[SevenNet-l3i5 (machine-learned potential)] Nd2SbO2 (space group I4/mmm): cell volume (10 atoms) = 221.6 Å³, volume per atom = 22.16 Å³